FER-type zeolite silicon(IV) oxide (Immm, no. 71); DD-RSH-CAM; calculated smallest vertical gap relative to the band gap Eg, both from DD-RSH-CAM 0.00 eV
monoclinic LaTaO₄(100) with a monoclinic Y₂MoO₆(010) overlayer; r2SCAN+rVV10; separation work 1.21 J/m^2; shortest nearest-neighbor distance across the interface 2.27 angstrom; interface dipole potential 1.05 eV
C₁₂H₁₂I₃N₂Sb (P1̄, no. 2); r2SCAN+rVV10; shortest H–C bond length 1.08 angstrom; shortest N–C bond length 1.34 angstrom; dNN(C–C) 1.38 angstrom; shortest N–Sb bond length 2.45 angstrom; shortest Sb–I bond length 2.84 angstrom; shortest H–I bond length 3.06 angstrom
BiGaO₃ (bismuth gallium oxide) (R3c, no. 161), electrons; HSE06 + SOC; Seebeck coefficient at 900 K and a carrier concentration of 1e+18 cm⁻³ -679 μV K⁻¹; Seebeck coefficient at 900 K and a carrier concentration of 1e+19 cm⁻³ -481 μV K⁻¹; Seebeck coefficient at 900 K and a carrier concentration of 1e+20 cm⁻³ -286 μV K⁻¹; Seebeck coefficient at 900 K and a carrier concentration of 1e+21 cm⁻³ -112 μV K⁻¹
Ag₂MnPbTe₄ (silver manganese lead telluride) (I4̄2m, no. 121); SevenNet-l3i5 (machine-learned potential); softest optical mode frequency at q = 0 (negative if unstable) 28.71 cm^-1
intermetallic NbPtGa₂ (P4/mmm, no. 123); r2SCAN; D(EF) with spin-orbit interaction 0.47 per eV per atom
angelellite (Fe₄O₃(AsO₄)₂); r2SCAN+U; K0 131 GPa
Cu1 P1 Se3 Tl1 (P2₁/c, no. 14); r2SCAN's bands fitted to HSE06's (with spin-orbit coupling); Eg used (HSE06+SOC) 1.98 eV